DFT results

Crystal, Case, Method, Surface energy [J/m2]
trigonal potassium germanium fluoride(10-10), "K-terminated, with F beneath", r2SCAN, 0.27